formula; space group; case; method; calculated band gap [eV]
InAlTe₂; #166; -; MN12-SX; 0.00
FeAu₈; #139; -; DFT (r2SCAN); 0.00
RbTl₂NbSe₄; #121; at 2 GPa; WC; 1.78
Cd₂SbAs; #29; -; hybrid DFT (HSE06); 0.56